Computed values

We ran DFT (PBE) on Cd4SiS6 [Cc] and found that its cell volume (44 atoms) is 1068 Å³.

When Ba₂CaZr₃O₉ [Cmmm, no. 65] is calculated with DFT (PBEsol), the unit cell volume is 429.7 Å³ and the number of formula units Z is 2.

When ScZrSi₄ [F4̄3m, no. 216] is calculated with MACE-MPA-0 (machine-learned potential), the volume of the conventional unit cell (Z = 4) is 378.1 Å³.

When Mg₂SnSiP₄ [Pc, no. 7] is calculated with r2SCAN+rVV10, the cell volume is 364.6 Å³, the number of formula units Z is 2 and the volume per atom is 22.79 Å³.